DFT-r2SCAN predicts that CuPS in Pnma has a surface energy of the lowest termination of the easiest face of 0.47 J/m² and a work function of the lowest termination of the easiest face of 4.39 eV.

r2SCAN+rVV10 gives Ni2BiTe in P-6m2 a surface energy of the lowest termination of the easiest face of 0.28 J/m² and a work function of the lowest termination of the easiest face of 4.87 eV.

DFT-r2SCAN gives Sc4CsS6 in P21/m, #11 a surface energy of the lowest termination of the easiest face of 0.25 J/m².